Computed values

formula	symmetry	method	signed HSE06+SOC energy gap of the underlying bands (negative = overlap) [eV]
cadmium diphosphide (CdP2)	P63/mmc	r²SCAN's bands fitted to HSE06's (with spin-orbit coupling)	-0.53